Calculated properties

Q: What does DFT-r2SCAN give for La2MoO6 (P21/c)?
A: The shear modulus G is 36.4 GPa, the elastic modulus (E) is 94.4 GPa, the ν is 0.30, the ρ_calc is 5.78 g/cc, the K is 69.7 GPa and the universal anisotropy index A^U is 0.99.

Task: estimate the DFT-r2SCAN result for LaCr4Se8 (R-3m, No. 166).
Answer: shear modulus G 23.5 GPa, elastic modulus (E) 60.8 GPa, ν 0.29, ρ_calc 5.10 g/cc, K 46.8 GPa and universal anisotropy index A^U 0.96